Computed values

PET-OMat-S (machine-learned potential) gives Ti3Ni3GeSi2 [P-62m, No. 189] an energy of formation of -0.73 eV/atom.
r2SCAN+U gives Sr2FeAlO6 [P4/mmm, No. 123] a states at the Fermi level per eV per atom of its element (Sr 4d) of 0.026, a states at the Fermi level per eV per atom of its element (Fe 3d) of 0.096, a states at the Fermi level per eV per atom of its element (Al 3p) of 0.006 and a states at the Fermi level per eV per atom of its element (O 2p) of 0.42.